DFT results

When C13H12MnN8 [P-1] is calculated with r2SCAN + SOC, the magnetic anisotropy constant K is 0.016 MJ/m³ and the magnetocrystalline anisotropy (MCA) is 0.034 meV per magnetic atom.
When the Y-Fe-Ru compound YFeRu [Imma, orthorhombic] is calculated with r2SCAN + SOC, the magnetic anisotropy constant K is 0.71 MJ/m³, the magnetocrystalline anisotropy (MCA) is 0.23 meV per magnetic atom, the κ (magnetic hardness) is 1.51, the upper bound on (BH)_max is 77 kJ/m³ and the spin contribution to the magnetization is 0.62 T.
When CsCrP2S7 [C2, monoclinic] is calculated with r2SCAN + SOC, the magnetic anisotropy constant K is 0.0042 MJ/m³ and the magnetocrystalline anisotropy (MCA) is 0.0075 meV per magnetic atom.
We ran r2SCAN + SOC on the copper chromium selenide Cu4CrSe4 [I-42m, tetragonal] and found that its magnetic anisotropy constant K is -0.065 MJ/m³, its magnetocrystalline anisotropy (MCA) is -0.071 meV per magnetic atom and its spin contribution to the magnetization is 0.13 T.
We ran r2SCAN + SOC on alpha-MoCl3 [C2/m] and found that its magnetic anisotropy constant K is 0.18 MJ/m³ and its magnetocrystalline anisotropy (MCA) is 0.11 meV per magnetic atom.
We ran r2SCAN + SOC on the V-Co-Pt compound VCoPt2 [P4/mmm, tetragonal] and found that its magnetic anisotropy constant K is -1.93 MJ/m³ and its magnetocrystalline anisotropy (MCA) is -0.33 meV per magnetic atom.
We ran r2SCAN + SOC on MnRuRhGa [F-43m] and found that its magnetic anisotropy constant K is 2.32 MJ/m³ and its magnetocrystalline anisotropy (MCA) is 0.78 meV per magnetic atom.
When cobalt(II) telluride [P63/mmc, hexagonal] is calculated with r2SCAN + SOC, the magnetic anisotropy constant K is 3.15 MJ/m³ and the magnetocrystalline anisotropy (MCA) is 0.73 meV per magnetic atom.